With PBEsol+D3(BJ), we obtain for ordered AlP$_{0.5}$Sb$_{0.5}$ (space group P-4m2) (+1.2% axial strain in the [110] direction) an E$_{strained}$ − E$_{unstrained}$ of 0.683 meV/atom and a uniaxial tensile stress (negative in compression) of 0.819 GPa. With r²SCAN+rVV10, we obtain for graphite (carbon) (space group P6$_{3}$/mmc) (sheared by +1.5% between the [1-100] and [11-20] axes) an E$_{strained}$ − E$_{unstrained}$ of 2.438 meV/atom and a shear stress τ of 6.425 GPa. With r2SCAN, we obtain for ordered Sn$_{0.5}$Ge$_{0.25}$Si$_{0.25}$ (space group P-4m2) (+3% uniaxial deformation along [001], cell otherwise fixed) an E$_{strained}$ − E$_{unstrained}$ of 7.042 meV/atom and a uniaxial tensile stress (negative in compression) of 2.707 GPa. With MACE-MPA-0 (machine-learned potential), we obtain for KScCd$_{2}$F$_{8}$ (space group Cm) (+0.75% axial strain in the [010] direction) an E$_{strained}$ − E$_{unstrained}$ of 0.245 meV/atom and a uniaxial tensile stress (negative in compression) of 0.554 GPa. With PBE, we obtain for AlTaO$_{4}$ (aluminum tantalate) (space group Cmmm) (+2% biaxial strain in (100), no Poisson relaxation) an E$_{strained}$ − E$_{unstrained}$ of 13.76 meV/atom and a ⟨σ$_{∥}$⟩ (tension positive) of 10.29 GPa. Calculations on zinc-blende boron nitride (-1.5% (001) biaxial strain) with PBE+D3 yield an E$_{strained}$ − E$_{unstrained}$ of 7.848 meV/atom and a ⟨σ$_{∥}$⟩ (tension positive) of -14.07 GPa. Calculations on wurtzite boron phosphide (-2.4% (11-20) biaxial strain) with SevenNet-0 (machine-learned potential) yield an E$_{strained}$ − E$_{unstrained}$ of 11.54 meV/atom and a ⟨σ$_{∥}$⟩ (tension positive) of -6.508 GPa. Calculations on AgAlS$_{2}$ (silver aluminum sulfide) (space group P3m1) (+1.5% uniaxial deformation along [0001], cell otherwise fixed) with PBEsol yield an E$_{strained}$ − E$_{unstrained}$ of 2.350 meV/atom and a uniaxial tensile stress (negative in compression) of 2.830 GPa. Calculations on BaSrHfTiO$_{6}$ (space group F-43m) (-0.8% (001) biaxial strain) with PBEsol yield an E$_{strained}$ − E$_{unstrained}$ of 2.236 meV/atom and a ⟨σ$_{∥}$⟩ (tension positive) of -3.211 GPa. Calculations on wurtzite zinc oxide (+2.25% uniaxial deformation along [0001], cell otherwise fixed) with PBEsol yield an E$_{strained}$ − E$_{unstrained}$ of 2.994 meV/atom and a uniaxial tensile stress (negative in compression) of 4.907 GPa. With r2SCAN, we obtain for calcium carbide-I (space group I4/mmm) (+3% axial strain in the [110] direction) an E$_{strained}$ − E$_{unstrained}$ of 4.145 meV/atom and a uniaxial tensile stress (negative in compression) of 2.733 GPa. Calculations on cooperite (platinum(II) sulfide) (-1.5% axial strain in the [001] direction) with GFN1-xTB (tight binding) (remark: doubtful: it relaxed to a cell whose proportions differ from the given one's by over 8%) yield an E$_{strained}$ − E$_{unstrained}$ of 1.036 meV/atom and a uniaxial tensile stress (negative in compression) of -1.245 GPa.